Computed values

formula & space group & system & method & remark & result \\
\hline
Sc3GaC & Pm-3m & holes & HSE06 with spin–orbit coupling & - & S at carrier concentration 1e+18 cm⁻³ and T = 600 K -26 uV/K; S at carrier concentration 1e+19 cm⁻³ and T = 600 K -23 uV/K; S at carrier concentration 1e+20 cm⁻³ and T = 600 K 5 uV/K; S at carrier concentration 1e+21 cm⁻³ and T = 600 K 76 uV/K \\
ZnBeS$_2$ & P-4m2, no. 115 & holes in the valence band & r2SCAN with spin–orbit coupling & - & S at carrier concentration 1e+18 cm⁻³ and T = 600 K 636 uV/K; S at carrier concentration 1e+19 cm⁻³ and T = 600 K 438 uV/K; S at carrier concentration 1e+20 cm⁻³ and T = 600 K 248 uV/K; S at carrier concentration 1e+21 cm⁻³ and T = 600 K 106 uV/K \\
SbP3O9 & Cc & electrons & HSE06 with spin–orbit coupling & - & S at carrier concentration 1e+18 cm⁻³ and T = 600 K -683 uV/K; S at carrier concentration 1e+19 cm⁻³ and T = 600 K -485 uV/K; S at carrier concentration 1e+20 cm⁻³ and T = 600 K -290 uV/K; S at carrier concentration 1e+21 cm⁻³ and T = 600 K -106 uV/K \\
monoclinic As$_2$Te$_3$ & - & conduction electrons & HSE06 with spin–orbit coupling & - & S at carrier concentration 1e+18 cm⁻³ and T = 600 K -479 uV/K; S at carrier concentration 1e+19 cm⁻³ and T = 600 K -303 uV/K; S at carrier concentration 1e+20 cm⁻³ and T = 600 K -155 uV/K; S at carrier concentration 1e+21 cm⁻³ and T = 600 K -65 uV/K \\
KP & P2$_1$2$_1$2$_1$, no. 19 & holes in the valence band & r2SCAN with spin–orbit coupling & - & S at carrier concentration 1e+18 cm⁻³ and T = 600 K 675 uV/K; S at carrier concentration 1e+19 cm⁻³ and T = 600 K 477 uV/K; S at carrier concentration 1e+20 cm⁻³ and T = 600 K 284 uV/K; S at carrier concentration 1e+21 cm⁻³ and T = 600 K 126 uV/K \\
AgSnSbS$_4$ & Imma, no. 74 & conduction electrons & HSE06 with spin–orbit coupling & - & S at carrier concentration 1e+18 cm⁻³ and T = 600 K -287 uV/K; S at carrier concentration 1e+19 cm⁻³ and T = 600 K -252 uV/K; S at carrier concentration 1e+20 cm⁻³ and T = 600 K -113 uV/K \\
GeP7 & P21/c & holes & HSE06 with spin–orbit coupling & - & S at carrier concentration 1e+18 cm⁻³ and T = 600 K 535 uV/K; S at carrier concentration 1e+19 cm⁻³ and T = 600 K 338 uV/K; S at carrier concentration 1e+20 cm⁻³ and T = 600 K 157 uV/K; S at carrier concentration 1e+21 cm⁻³ and T = 600 K 41 uV/K \\
SrVAsO6 & P-31c & holes & HSE06 with spin–orbit coupling & The holes are so heavy that they may hop rather than move in bands, which the calculation assumes & S at carrier concentration 1e+18 cm⁻³ and T = 600 K 858 uV/K; S at carrier concentration 1e+19 cm⁻³ and T = 600 K 660 uV/K; S at carrier concentration 1e+20 cm⁻³ and T = 600 K 462 uV/K; S at carrier concentration 1e+21 cm⁻³ and T = 600 K 265 uV/K \\
Ti$_2$Ru$_3$As$_2$ & R3m, no. 160 & conduction electrons & HSE06 with spin–orbit coupling & - & S at carrier concentration 1e+18 cm⁻³ and T = 600 K -627 uV/K; S at carrier concentration 1e+19 cm⁻³ and T = 600 K -431 uV/K; S at carrier concentration 1e+20 cm⁻³ and T = 600 K -252 uV/K; S at carrier concentration 1e+21 cm⁻³ and T = 600 K -111 uV/K \\
Ag3PS4 & P-43n & holes & r2SCAN with spin–orbit coupling & The undoped crystal's own electrons and holes change the coefficient by 10 μV/K or more up to 10¹⁸ per cm³ at 900 K, and the second set's often at heavier doping and lower temperature too. Those values hang on the gap, and on giving electrons and holes the same relaxation time. r2SCAN usually makes a gap too narrow. HSE06 gives these bands a gap of 1.86 eV & S at carrier concentration 1e+18 cm⁻³ and T = 600 K 717 uV/K; S at carrier concentration 1e+19 cm⁻³ and T = 600 K 518 uV/K; S at carrier concentration 1e+20 cm⁻³ and T = 600 K 322 uV/K; S at carrier concentration 1e+21 cm⁻³ and T = 600 K 139 uV/K \\
CaAgSb & Pnma & electrons & HSE06 with spin–orbit coupling & - & S at carrier concentration 1e+19 cm⁻³ and T = 600 K -368 uV/K; S at carrier concentration 1e+20 cm⁻³ and T = 600 K -198 uV/K; S at carrier concentration 1e+21 cm⁻³ and T = 600 K -71 uV/K \\
Ca$_4$P$_2$Se & Fd-3m, no. 227 & holes in the valence band & HSE06 with spin–orbit coupling & - & S at carrier concentration 1e+18 cm⁻³ and T = 600 K 848 uV/K; S at carrier concentration 1e+19 cm⁻³ and T = 600 K 649 uV/K; S at carrier concentration 1e+20 cm⁻³ and T = 600 K 450 uV/K; S at carrier concentration 1e+21 cm⁻³ and T = 600 K 250 uV/K \\
SrGa$_2$Sb$_2$O$_7$ & R32, no. 155 & conduction electrons & HSE06 with spin–orbit coupling & - & S at carrier concentration 1e+18 cm⁻³ and T = 600 K -669 uV/K; S at carrier concentration 1e+19 cm⁻³ and T = 600 K -471 uV/K; S at carrier concentration 1e+20 cm⁻³ and T = 600 K -272 uV/K; S at carrier concentration 1e+21 cm⁻³ and T = 600 K -84 uV/K \\
ThSiSe & I4/mmm, no. 139 & conduction electrons & HSE06 with spin–orbit coupling & - & S at carrier concentration 1e+19 cm⁻³ and T = 600 K 31 uV/K; S at carrier concentration 1e+20 cm⁻³ and T = 600 K 22 uV/K; S at carrier concentration 1e+21 cm⁻³ and T = 600 K -61 uV/K \\
BaAu$_2$SnS$_4$ & I222, no. 23 & holes in the valence band & HSE06 with spin–orbit coupling & - & S at carrier concentration 1e+18 cm⁻³ and T = 600 K 518 uV/K; S at carrier concentration 1e+19 cm⁻³ and T = 600 K 321 uV/K; S at carrier concentration 1e+20 cm⁻³ and T = 600 K 140 uV/K; S at carrier concentration 1e+21 cm⁻³ and T = 600 K 34 uV/K \\
LuAl$_3$C$_3$ & P6$_3$/mmc, no. 194 & holes in the valence band & r2SCAN with spin–orbit coupling & The undoped crystal's own electrons and holes change the coefficient by 10 μV/K or more up to 10¹⁹ per cm³ at 600 K and up to 10²⁰ at 900 K, and the second set's often at heavier doping and lower temperature too. Those values, of which some even have their sign reversed, hang on the gap, and on giving electrons and holes the same relaxation time. r2SCAN usually makes a gap too narrow. HSE06 gives these bands a gap of 0.70 eV & S at carrier concentration 1e+19 cm⁻³ and T = 600 K 233 uV/K; S at carrier concentration 1e+20 cm⁻³ and T = 600 K 133 uV/K; S at carrier concentration 1e+21 cm⁻³ and T = 600 K 62 uV/K \\
Lu3TaO7 & P-1 & holes & HSE06 with spin–orbit coupling & - & S at carrier concentration 1e+18 cm⁻³ and T = 600 K 744 uV/K; S at carrier concentration 1e+19 cm⁻³ and T = 600 K 546 uV/K; S at carrier concentration 1e+20 cm⁻³ and T = 600 K 349 uV/K; S at carrier concentration 1e+21 cm⁻³ and T = 600 K 162 uV/K \\
MgP$_4$O$_{11}$ & P2$_1$/c, no. 14 & holes in the valence band & HSE06 with spin–orbit coupling & The holes are so heavy that they may hop rather than move in bands, which the calculation assumes & S at carrier concentration 1e+18 cm⁻³ and T = 600 K 776 uV/K; S at carrier concentration 1e+19 cm⁻³ and T = 600 K 577 uV/K; S at carrier concentration 1e+20 cm⁻³ and T = 600 K 378 uV/K; S at carrier concentration 1e+21 cm⁻³ and T = 600 K 174 uV/K \\
tetragonal inverse spinel Mg$_2$SnO$_4$ & - & conduction electrons & r2SCAN with spin–orbit coupling & - & S at carrier concentration 1e+18 cm⁻³ and T = 600 K -448 uV/K; S at carrier concentration 1e+19 cm⁻³ and T = 600 K -254 uV/K; S at carrier concentration 1e+20 cm⁻³ and T = 600 K -94 uV/K \\
InPS4 & I-4 & holes & HSE06 with spin–orbit coupling & - & S at carrier concentration 1e+18 cm⁻³ and T = 600 K 664 uV/K; S at carrier concentration 1e+19 cm⁻³ and T = 600 K 467 uV/K; S at carrier concentration 1e+20 cm⁻³ and T = 600 K 276 uV/K; S at carrier concentration 1e+21 cm⁻³ and T = 600 K 126 uV/K \\
HfZr$_3$O$_8$ & I-42m, no. 121 & conduction electrons & r2SCAN with spin–orbit coupling & - & S at carrier concentration 1e+18 cm⁻³ and T = 600 K -602 uV/K; S at carrier concentration 1e+19 cm⁻³ and T = 600 K -405 uV/K; S at carrier concentration 1e+20 cm⁻³ and T = 600 K -221 uV/K; S at carrier concentration 1e+21 cm⁻³ and T = 600 K -120 uV/K \\
MgZr$_2$O$_5$ & Cmcm, no. 63 & holes in the valence band & HSE06 with spin–orbit coupling & - & S at carrier concentration 1e+18 cm⁻³ and T = 600 K 773 uV/K; S at carrier concentration 1e+19 cm⁻³ and T = 600 K 575 uV/K; S at carrier concentration 1e+20 cm⁻³ and T = 600 K 378 uV/K; S at carrier concentration 1e+21 cm⁻³ and T = 600 K 194 uV/K \\
InSb2Se & C2/m & electrons & r2SCAN with spin–orbit coupling & The undoped crystal's own electrons and holes change the coefficient by 10 μV/K or more up to 10¹⁹ per cm³ at 300 K, up to 10²⁰ at 600 K and up to 10²⁰ at 900 K, and the second set's often at heavier doping and lower temperature too. Those values, of which some even have their sign reversed, hang on the overlap, and on giving electrons and holes the same relaxation time. r2SCAN can close a real gap. HSE06 gives these bands a gap of 0.17 eV & S at carrier concentration 1e+18 cm⁻³ and T = 600 K 14 uV/K; S at carrier concentration 1e+19 cm⁻³ and T = 600 K -11 uV/K; S at carrier concentration 1e+20 cm⁻³ and T = 600 K -134 uV/K; S at carrier concentration 1e+21 cm⁻³ and T = 600 K -71 uV/K \\
RuBi$_4$I$_2$ & I4/m, no. 87 & holes in the valence band & r2SCAN with spin–orbit coupling & The undoped crystal's own electrons and holes change the coefficient by 10 μV/K or more up to 10¹⁹ per cm³ at 600 K and up to 10²⁰ at 900 K, and the second set's often at heavier doping and lower temperature too. Those values, of which some even have their sign reversed, hang on the gap, and on giving electrons and holes the same relaxation time. r2SCAN usually makes a gap too narrow. HSE06 gives these bands a gap of 0.83 eV & S at carrier concentration 1e+18 cm⁻³ and T = 600 K -173 uV/K; S at carrier concentration 1e+19 cm⁻³ and T = 600 K 487 uV/K; S at carrier concentration 1e+20 cm⁻³ and T = 600 K 344 uV/K; S at carrier concentration 1e+21 cm⁻³ and T = 600 K 144 uV/K \\